DFT results

r2SCAN and r2SCAN+rVV10 predicts that MgXe₂F₁₆As₂ (Pbam) has a static relative permittivity of 4.